Computed values

r²SCAN+rVV10 run on Ba₂SiS₄ [P2₁/m], at a temperature of 600 K finished: cubic forces at classical thermal displacements percent of harmonic = 25, four phonon percent of heat carrying phonons scattering = 16, tunnelling percent of conductivity = 22
DFT-r2SCAN run on praseodymium niobium oxide (PrNbO₄) [C2/c], at a temperature of 300 K finished: cubic forces at classical thermal displacements percent of harmonic = 14, four phonon percent of heat carrying phonons scattering = 19, tunnelling percent of conductivity = 11
r²SCAN+rVV10 run on Ga₂AlAsTe₃ [Cm], at a temperature of 300 K finished: cubic forces at classical thermal displacements percent of harmonic = 18, four phonon percent of heat carrying phonons scattering = 12, tunnelling percent of conductivity = 0.00
DFT-r2SCAN run on La₂NTeF [I-4m2], at a temperature of 600 K finished: cubic forces at classical thermal displacements percent of harmonic = 21, four phonon percent of heat carrying phonons scattering = 20, tunnelling percent of conductivity = 10
DFT-r2SCAN run on MgCO₃ [P321], at a temperature of 600 K finished: cubic forces at classical thermal displacements percent of harmonic = 17, four phonon percent of heat carrying phonons scattering = 18, tunnelling percent of conductivity = 17
DFT-r2SCAN run on tetragonal BaWO₄, at a temperature of 600 K finished: cubic forces at classical thermal displacements percent of harmonic = 21, four phonon percent of heat carrying phonons scattering = 17, tunnelling percent of conductivity = 23
DFT-r2SCAN run on rubidium vanadium oxide (Rb₃V₅O₁₄) [P31m], at a temperature of 300 K finished: cubic forces at classical thermal displacements percent of harmonic = 15
DFT-r2SCAN run on SrCu(TeO₃)₂ [C2/c], at a temperature of 600 K finished: cubic forces at classical thermal displacements percent of harmonic = 25, four phonon percent of heat carrying phonons scattering = 18, tunnelling percent of conductivity = 29